Computed values

Calculations on MoPtSi in Pnma with PBEsol yield a near-Fermi-level density of states (DOS, window half-width ≈ 0.4 eV) of 0.648 states/eV per atom.
Calculations on MgInAl2 in P4mm with r2SCAN yield a L* of 96, an a* value of 0.00, a CIELAB b* of -1 and a CIELAB chroma C* of 1.
Calculations on NiIr2O6 in P4_2/mnm with r²SCAN+U yield a mean Bader effective charge QB of Ni of 1.43 e, a mean Bader effective charge QB of Ir of 2.06 e and a mean Bader effective charge QB of O of -0.93 e.
Calculations on Pd3AuGa4 in R3 with r2SCAN yield a Pd 4d partial density of states at the Fermi level per eV per Pd atom of 0.12, an Au 5d partial density of states at the Fermi level per eV per Au atom of 0.062, a Ga 4s partial density of states at the Fermi level per eV per Ga atom of 0.069 and a Ga 4p partial density of states at the Fermi level per eV per Ga atom of 0.14.
With r²SCAN+rVV10, we obtain for La2PNSe4 in Cmme (remark: the magnetic order is undecided) a largest atom-resolved magnetic moment of 0.06 μB, a magnetisation μ0M of 0.02 T, an abs((N_↑ − N_↓)/(N_↑ + N_↓)) at EF of 8 % and an E(lowest non-FM order) − E(FM) of 1 meV per magnetic atom.
Calculations on CB electrons in ErSeI in Pmmn with HSE06 yield a (S²σ/τ)_max at T = 300 K of 18 ×10¹⁰ W/(m K² s), a (S²σ/τ)_max at T = 600 K of 49 ×10¹⁰ W/(m K² s) and a (S²σ/τ)_max at T = 900 K of 77 ×10¹⁰ W/(m K² s).
With r2SCAN, we obtain for SrPdTeO6(11-20) in P312 (outermost layer half a plane of O, subsurface half a plane of O and O, from the bulk band edges) a surface electron affinity (EA) of 5.21 eV.
Calculations on HgZn3S2Se2 in Cmm2 with r²SCAN-L yield a direction-averaged hole mass mh (harmonic mean) of 0.278 mₑ.